CaSc2PaS6 (R3) by r²SCAN shifted to the HSE06 gap → long-wavelength refractive index 2.40, electronic dielectric constant 5.75, real part of the complex refractive index at 589 nm 2.97, long-wavelength birefringence 0.004, 589 nm birefringence 0.177, direct-transition absorption onset at α = 1 × 10⁴ cm⁻¹ 2.12 eV
Sr2GaRuO6 (Pm-3m) by HSE06 hybrid DFT → theoretical minimum direct energy gap 1.95 eV, crystal density 6.19 g/cm³, decomposition energy ΔE$_{d}$ (compound minus competing phases) 40 meV per atom
rhombohedral AgAl$_{4}$ (R$\bar{3}$m), -2.4% [1$\bar{1}$00] uniaxial strain by HSE06 hybrid DFT → theoretical E$_{gap}$ 0.00 eV
orthorhombic Ag$_{2}$Cs$_{2}$PaTe$_{4}$ (C222) by r²SCAN+rVV10 → formation energy per atom -0.82 eV per atom
tetragonal Au$_{9}$MnPt$_{2}$ (P4/mmm) by PET-OMat-S (machine-learned potential) (remark: without LO-TO splitting) → maximum zone-center phonon frequency (no LO-TO splitting) 156 cm-1
zinc-blende indium phosphide, F in an interstitial position, in the growth regime where the defect forms most readily by r²SCAN+rVV10 with HSE06 band edges (remark: further charges may be stable) → formation energy (charge +1, Fermi level at VBM) 1.42 eV, formation energy (charge -1, Fermi level at VBM) 1.62 eV
Sr5In2Se6 (R-3m) by r2SCAN meta-GGA → magnetic moment 0.00 Bohr magnetons per atom
monoclinic Br$_{8}$Pb$_{2}$Tl$_{3}$ (C2/m) by r²SCAN+rVV10 → atomic volume 35.6 Å3/atom
elpasolite F$_{6}$NaRb$_{2}$Y (Fm$\bar{3}$m) by r2SCAN meta-GGA → C11 81.9 GPa, C12 20.5 GPa, C44 18.7 GPa
monoclinic Al$_{2}$Ca$_{3}$P$_{4}$ (C2/c), H in an interstitial position by HSE06 hybrid DFT → E(-1/+1) - E$_{VBM}$ 1.18 eV, E$_{CBM}$ - E(-1/+1) 0.75 eV
orthorhombic Ir$_{5}$RhTa$_{6}$ (Immm) by r2SCAN meta-GGA → R at λ = 450 nm 56 %, R at λ = 550 nm 50 %, R at λ = 633 nm 43 %, R at λ = 650 nm 42 %
rhombohedral Ba$_{4}$GeSi (R$\bar{3}$m) by r2SCAN meta-GGA → atomic volume 42.8 Å3/atom
orthorhombic AlLa$_{5}$ (Cmmm) by r2SCAN meta-GGA → avg. Bader vol. (La) 32.3 Å3, avg. Bader vol. (Al) 36.0 Å3
tetragonal AuPdPt$_{4}$ (P4/mmm) by DFT (PBEsol) → C33 302.5 GPa, C44 71.14 GPa, ν$_{VRH}$ 0.389, longitudinal acoustic velocity (polycrystalline average) 4.116 km s⁻¹, transverse wave speed c$_{T}$ in a polycrystalline solid 1.756 km s⁻¹, Debye temperature from elastic constants 238.4 K
La4Al13 (C2/m) by r2SCAN meta-GGA → shortest Al–Al distance 2.51 Å, shortest La–Al bond length 3.23 Å
SnGeSe4 (C2/c), sheet, 1 layer by r²SCAN+D3(BJ) → cleavage energy E$_{cl}$ 0.32 J/m²
trigonal GePb$_{2}$Se$_{2}$Te (P3m1) by r²SCAN+rVV10 → magnetic moment 0.00 Bohr magnetons per atom
ZnInAlTe3Se (P1) by HSE06 + SOC → 900 K intrinsic carrier concentration 6.2e+14 cm⁻³
Ti2NbPt (Ama2) by r2SCAN meta-GGA → largest local spin moment inside an integration sphere 0.37 μ_B
MnOF2 (P4/mmm) by PBEsol+DMFT → largest long-lived d-shell local moment in the paramagnetic state 2.780 μ_B, maximum equal-time d-shell moment 2.946 μ_B
TbIrGe (Pnma) by r2SCAN meta-GGA → real part of the dielectric constant at a wavelength of 633 nm 6.2, Im(ε) at 633 nm 13
orthorhombic Au$_{2}$PdTi (Pmmn) by r2SCAN meta-GGA → volume dependence of the magnetic moment, ∂ln m/∂ln V 3.75, bulk modulus −V(∂P/∂V) 173 GPa
orthorhombic Ba$_{2}$InS$_{5}$Sn (Cmc2$_{1}$) by r²SCAN+rVV10 (remark: metallic, and in good metals electrons carry most of the heat) → B/G 2.00, longitudinal speed of sound 3.91 km s⁻¹, transverse sound velocity 2.14 km s⁻¹, Debye velocity 2.39 km s⁻¹, characteristic Debye temperature Θ 239 K, minimum phonon thermal conductivity 0.51 W/m-K
monoclinic Ba$_{2}$F$_{6}$OTi (C2/m) by r²SCAN+U+rVV10 → magnetic moment 0.00 Bohr magnetons per atom